Calculated properties

| Formula | Space group | Case | Method | Result |
|---|---|---|---|---|
| FeOF3 | P-1 | - | r²SCAN+U+rVV10 | volume 15.0 Å³/atom |
| intermetallic V6MnRh | Amm2, #38 | - | r2SCAN meta-GGA | magnetic moment 0.03 μB/atom |
| intermetallic SrCu6Zn6 | Immm, #71 | - | r2SCAN meta-GGA | absorption of a small sphere in water (400 to 700 nm) 20 μm²/μm³; absorption of a small sphere in water (700 to 1350 nm) 1.9 μm²/μm³ |
| Ba3CaB24 | P4/mmm | - | r2SCAN meta-GGA | colour CIELAB (L*) 63; colour CIELAB (a*) -1; colour CIELAB (b*) 1; colour CIELAB (C*) 1 |
| intermetallic Ta3Mo2Ir | P4/mmm, #123 | - | r2SCAN meta-GGA | colour CIELAB (L*) 83; colour CIELAB (a*) -1; colour CIELAB (b*) 4; colour CIELAB (C*) 4 |
| Eu2O2CN2 | P-3m1, #164 | - | r2SCAN meta-GGA | colour CIELAB (L*) 40; colour CIELAB (a*) -3; colour CIELAB (b*) -4; colour CIELAB (C*) 4 |
| intermetallic TiNbMoCo | F-43m, #216 | - | BEEF-vdW | lowest optical phonon at the zone centre (negative if imaginary) 197.9 cm⁻¹ |
| CuHg2AlSe4 | I-4 | - | GGA-PBEsol | bulk modulus 61 GPa |
| lithium cerium tin bromide (LiCeSnBr6) | P-31c, #163 | - | r²SCAN+U | energy above hull 41 meV/atom; density 4.23 g/cm³ |
| cobalt scandium iridium oxide (CoSc2IrO8) | Cmmm, #65 | for T = 600 K | r²SCAN+U | lattice thermal conductivity 4.5 W/(m K); isotopically pure lattice thermal conductivity 4.5 W/(m K); lattice thermal conductivity in 100 nm grains 3.7 W/(m K); lattice thermal diffusivity 1.3 mm²/s; isochoric heat capacity 3.40 MJ/(m³ K); heat capacity weighted anharmonic linewidth percent of frequency 5.2 |
| Sc2O2Se | P-3m1, #164 | uniaxial [0001] strain of -3% | SevenNet-l3i5 (machine-learned potential) | lowest optical phonon at the zone centre (negative if imaginary) 126.7 cm⁻¹ |
| cobalt hydride (Co3H) | P63/mmc, #194 | - | r2SCAN meta-GGA | density 8.73 g/cm³; cohesive energy 4.08 eV/atom; states at Fermi level 0.56 per eV per atom |